With PET-MAD-S 1.6+D3(BJ) (machine-learned potential), we obtain for zinc-blende GaAs in F-43m a unit cell volume of 179.6 Å³ and a number of atoms in the cell of 8. Calculations on ordered Cs0.5Rb0.5GaS2 in C2 with GGA-PBE yield a unit cell volume of 509.9 Å³ and a number of atoms in the cell of 16. With GGA-PBEsol, we obtain for BaLa2InN in P4/mmm a unit cell volume (Z = 1) of 140.2 Å³ and a volume per atom of 28.03 Å³. With GGA-PBEsol, we obtain for TaNi6Sn in P4/mmm a unit cell volume (8 atoms) of 97.37 Å³ and a volume per atom of 12.17 Å³. Calculations on Tl4MgTe3 in I4/mcm with r2SCAN+rVV10 yield a unit cell volume (Z = 4) of 976.0 Å³. With rVV10, we obtain for CH4 in I-43m (remark: doubtful: two programs disagree under rVV10) a cell volume V of 85.43 Å³ and a number of formula units Z of 2. With AM05, we obtain for Y3CF5 in P-62m a conventional cell volume of 128.6 Å³ and a number of formula units Z of 1. With r2SCAN+rVV10, we obtain for HgGa2Te3Se in P1 a unit-cell volume of 212.0 Å³, a number of formula units Z of 1 and a volume per atom of 30.29 Å³. Calculations on K2TlScBr6 in R3 with r2SCAN+rVV10 yield a unit cell volume (hexagonal axes, Z = 3) of 1058 Å³. Calculations on Sc3PtGa3 in C2/m with r²SCAN yield a unit cell volume of 531.7 Å³ and a number of atoms in the cell of 28. With r²SCAN, we obtain for Ba4Cd2BiAs3 in Cm a cell volume V (Z = 2) of 693.7 Å³ and a volume per atom of 34.69 Å³. Calculations on brannerite UTi2O6 with r2SCAN+rVV10 yield a cell volume V (Z = 2) of 223.0 Å³ and a volume per atom of 12.39 Å³.